Calculated properties

formula	symmetry	theory	DMFT mass enhancement	DMFT electronic specific heat coefficient per formula unit [mJ/(mol K²)]	largest unscreened (instantaneous) local moment along one axis within DMFT [Bohr magnetons]	largest long-lived local moment of the paramagnet along a single axis from dynamical mean-field theory [Bohr magnetons]	band gap of the paramagnetic state from DMFT [eV]
Ag₄Cu₅O₁₀	P-1	r2SCAN+DMFT at 600 K, paramagnetic	1.10	10.2	0.85	0.09	0.0